When Li3Mn4As4 (lithium manganese arsenide) (P-42m, #111) is calculated with r2SCAN meta-GGA, the cell volume V is 212.9 Å³, the number of formula units Z is 1 and the volume per atom is 19.35 Å³.
When B2GaO6Sr (R-3, #148) is calculated with GGA-PBEsol, the cell volume V (hexagonal axes, 30 atoms) is 338.2 Å³ and the volume per atom is 11.27 Å³.
When B2 AuMg (Pm-3m, #221) is calculated with vdW-DF-C09, the cell volume V is 35.09 Å³, the number of formula units Z is 1 and the volume per atom is 17.55 Å³.
We ran GGA-PBEsol on WHf3S4Se4 (R3m) and found that its cell volume V (hexagonal axes, 36 atoms) is 787.4 Å³.